Computed values

1. OsHBr6 (C2/m), external pressure of 2 GPa: LDA maximum atom-resolved spin moment 1.123 μB
2. Nb2Co2GaBi (I-42d), at a temperature of 300 K: r²SCAN phonon frequency below which 50% of the heat is carried for a grain size of 100 nm 84 cm^-1, phonon frequency below which 90% of the heat is carried for a grain size of 100 nm 180 cm^-1
3. RbTaWO6 (Imma): r²SCAN spin-orbit-corrected cohesive energy E_coh 6.34 eV per atom
4. Cr4BC (I422), +1.6% equibiaxial strain in (001): r²SCAN strain perpendicular to the (001) plane -1.401 %
5. matteuccite (NaHSO4·H2O): HSE theoretical smallest direct gap 7.46 eV, theoretical band gap with SOC 7.46 eV
6. HgCd4O5 (C2/m): r²SCAN with spin–orbit coupling (remark: The undoped crystal's own electrons and holes change the coefficient by 10 μV/K or more up to 10²¹ per cm³ at 300 K, up to 10²¹ at 600 K and up to 10²¹ at 900 K, and the second set's often at heavier doping and lower temperature too. Those values hang on the overlap, and on giving electrons and holes the same relaxation time. r2SCAN can close a real gap) Seebeck coefficient S (undoped, DOS scattering, 300 K) -80 uV/K, Seebeck coefficient S (undoped, DOS scattering, 600 K) -39 uV/K, Seebeck coefficient S (undoped, DOS scattering, 900 K) -31 uV/K
7. LaSiBO5 (P31): r²SCAN elastic constant C15 -2.6 GPa
8. rhombohedral LiRhO2(0001)/hexagonal molybdenum disulfide (0001) interface: r²SCAN+rVV10 work of separation (WoS) 0.53 J/m^2, shortest nearest-neighbour distance across the interface 2.71 Å, interface dipole -1.52 eV
9. Sr2PoS (P4/mmm): r²SCAN maximum phonon frequency at Γ (simulation cell) 162.8 cm^-1, ΔH_mix relative to SrPo (Fm-3m) and SrS (Fm-3m) 150.8 meV per atom
10. AuInSn (P42/mmc): LDA cell volume per atom 23 A^3/atom
11. CuZnF4 (C2/c), at 300 K: r²SCAN single-grain lattice thermal conductivity κ_l (a axis, 100 nm grain) 3.0 W/mK, κ_L along b in a single 100 nm grain 1.4 W/mK, c-axis κ_ph within one 100 nm crystallite 2.7 W/mK
12. Cs2TlPbF6 (Fm-3m): r²SCAN+rVV10 cell volume per atom 21 A^3/atom